cubic Ti$_{3}$IrAl$_{2}$N [Fd$\bar{3}$m, cubic]
functional: r2SCAN
interband ε2 (0.5 eV): 93
interband ε2 (0.75 eV): 54
interband ε2 (1 eV): 39
interband ε2 (1.25 eV): 27
interband ε2 (1.5 eV): 23
interband ε2 (2 eV): 17

monoclinic Ni$_{6}$Zn$_{5}$Ga [P2/m, monoclinic]
functional: r2SCAN
interband ε2 (0.5 eV): 22
interband ε2 (0.75 eV): 20
interband ε2 (1 eV): 19
interband ε2 (1.25 eV): 20
interband ε2 (1.5 eV): 19
interband ε2 (2 eV): 13

hexagonal Ca$_{6}$CuSb$_{2}$ [P$\bar{6}$2m, hexagonal]
functional: r²SCAN+rVV10
interband ε2 (0.5 eV): 15
interband ε2 (0.75 eV): 20
interband ε2 (1 eV): 22
interband ε2 (1.25 eV): 31
interband ε2 (1.5 eV): 15
interband ε2 (2 eV): 7.3

tetragonal YSc$_{2}$MgO [P4/mmm, tetragonal]
functional: r2SCAN
interband ε2 (3 eV): 9.9
interband ε2 (5 eV): 5.9

rhombohedral Ca$_{2}$IrAl [R3m, rhombohedral]
functional: r²SCAN+rVV10
interband ε2 (0.5 eV): 58
interband ε2 (0.75 eV): 50
interband ε2 (1 eV): 16
interband ε2 (1.25 eV): 7.7
interband ε2 (1.5 eV): 4.7
interband ε2 (2 eV): 9.5

cubic LaYC$_{3}$ [I2$_{1}$3, cubic]
functional: r2SCAN
interband ε2 (3 eV): 4.6
interband ε2 (5 eV): 6.4

MgNi6Si4 [P-6m2]
functional: r2SCAN
interband ε2 (0.5 eV): 66
interband ε2 (0.75 eV): 56
interband ε2 (1 eV): 40
interband ε2 (1.25 eV): 24
interband ε2 (1.5 eV): 17
interband ε2 (2 eV): 16

tetragonal Y$_{2}$Ni$_{4}$As$_{3}$P [P$\bar{4}$m2, tetragonal]
functional: r2SCAN
interband ε2 (3 eV): 12
interband ε2 (5 eV): 9.3

K3Tl2PaSe6 [C2/m]
functional: r²SCAN+rVV10
interband ε2 (0.5 eV): 8.9
interband ε2 (0.75 eV): 0.52
interband ε2 (1 eV): 0.82
interband ε2 (1.25 eV): 2.7
interband ε2 (1.5 eV): 3.5
interband ε2 (2 eV): 4.5

Ba2Pd5Ag5 [Pmmm]
functional: r2SCAN
interband ε2 (3 eV): 9.8
interband ε2 (5 eV): 4.8

monoclinic Y$_{6}$SbTe$_{2}$Se$_{3}$ [C2/m, monoclinic]
functional: r²SCAN+rVV10
interband ε2 (0.5 eV): 45
interband ε2 (0.75 eV): 25
interband ε2 (1 eV): 12
interband ε2 (1.25 eV): 22
interband ε2 (1.5 eV): 9.4
interband ε2 (2 eV): 4.8

monoclinic W$_{2}$MoAl$_{4}$Ge$_{2}$ [C2, monoclinic]
functional: r2SCAN
interband ε2 (3 eV): 14
interband ε2 (5 eV): 19

orthorhombic AgInBi [Immm, orthorhombic]
functional: r²SCAN+rVV10
interband ε2 (3 eV): 11
interband ε2 (5 eV): 3.6

orthorhombic Ca$_{6}$ZnGa$_{5}$ [Cmmm, orthorhombic]
functional: r2SCAN
interband ε2 (0.5 eV): 24
interband ε2 (0.75 eV): 11
interband ε2 (1 eV): 10
interband ε2 (1.25 eV): 15
interband ε2 (1.5 eV): 18
interband ε2 (2 eV): 11

TiNiRhIn [I-4m2]
functional: r2SCAN
interband ε2 (0.5 eV): 41
interband ε2 (0.75 eV): 30
interband ε2 (1 eV): 29
interband ε2 (1.25 eV): 28
interband ε2 (1.5 eV): 29
interband ε2 (2 eV): 26

hexagonal Y$_{3}$Hf$_{3}$Rh$_{9}$Si$_{2}$ [P$\bar{6}$2m, hexagonal]
functional: r2SCAN
interband ε2 (0.5 eV): 66
interband ε2 (0.75 eV): 42
interband ε2 (1 eV): 32
interband ε2 (1.25 eV): 28
interband ε2 (1.5 eV): 27
interband ε2 (2 eV): 15

triclinic CdSnGeAsP [P1, triclinic]
functional: r2SCAN
interband ε2 (0.5 eV): 0.15
interband ε2 (0.75 eV): 3.0
interband ε2 (1 eV): 5.6
interband ε2 (1.25 eV): 7.1
interband ε2 (1.5 eV): 7.3
interband ε2 (2 eV): 15

monoclinic Mg$_{8}$Pt$_{2}$Sn [C2/m, monoclinic]
functional: r2SCAN
interband ε2 (0.5 eV): 75
interband ε2 (0.75 eV): 52
interband ε2 (1 eV): 39
interband ε2 (1.25 eV): 32
interband ε2 (1.5 eV): 27
interband ε2 (2 eV): 21

MgRhAl5 [P4/mmm]
functional: r2SCAN
interband ε2 (3 eV): 14
interband ε2 (5 eV): 6.4

orthorhombic ordered LaIn$_{0.5}$Al$_{2.5}$ [Amm2, orthorhombic]
functional: r2SCAN
interband ε2 (3 eV): 13
interband ε2 (5 eV): 9.5

orthorhombic CaY$_{3}$Ag$_{2}$ [Pmc2$_{1}$, orthorhombic]
functional: r2SCAN
interband ε2 (3 eV): 8.1
interband ε2 (5 eV): 3.7

orthorhombic Zr$_{2}$InB$_{2}$ [Cmmm, orthorhombic]
functional: r2SCAN
interband ε2 (3 eV): 17
interband ε2 (5 eV): 9.3

SrPtAs2 [P2/m]
functional: r2SCAN
interband ε2 (0.5 eV): 3.9
interband ε2 (0.75 eV): 3.7
interband ε2 (1 eV): 4.5
interband ε2 (1.25 eV): 6.8
interband ε2 (1.5 eV): 16
interband ε2 (2 eV): 17

tetragonal VMnRh$_{4}$Ga$_{2}$ [P4/mmm, tetragonal]
functional: r2SCAN
interband ε2 (3 eV): 19
interband ε2 (5 eV): 8.9

MgCu4ZnIn2 [P4/mmm]
functional: r2SCAN
interband ε2 (0.5 eV): 29
interband ε2 (0.75 eV): 11
interband ε2 (1 eV): 5.1
interband ε2 (1.25 eV): 7.8
interband ε2 (1.5 eV): 19
interband ε2 (2 eV): 28

AgZn3Ga12 [C2/m]
functional: r2SCAN
interband ε2 (3 eV): 7.7
interband ε2 (5 eV): 1.8

monoclinic YRuGa$_{2}$ [P2$_{1}$/m, monoclinic]
functional: r2SCAN
interband ε2 (0.5 eV): 43
interband ε2 (0.75 eV): 37
interband ε2 (1 eV): 35
interband ε2 (1.25 eV): 26
interband ε2 (1.5 eV): 26
interband ε2 (2 eV): 18

trigonal Pd$_{2}$Pt$_{4}$Cu$_{3}$ [P3m1, trigonal]
functional: r2SCAN
interband ε2 (3 eV): 11
interband ε2 (5 eV): 4.9

rhombohedral Hf$_{2}$Be$_{17}$ [R$\bar{3}$m, rhombohedral]
functional: r2SCAN
interband ε2 (3 eV): 16
interband ε2 (5 eV): 12

SrCaSn2P2 [P4mm]
functional: r²SCAN+rVV10
interband ε2 (3 eV): 7.8
interband ε2 (5 eV): 9.8

monoclinic Ca$_{3}$Pd$_{7}$P$_{4}$ [C2/m, monoclinic]
functional: r2SCAN
interband ε2 (3 eV): 9.6
interband ε2 (5 eV): 5.8

tetragonal Ti$_{3}$NbPd$_{2}$ [P4/mmm, tetragonal]
functional: r2SCAN
interband ε2 (3 eV): 15
interband ε2 (5 eV): 10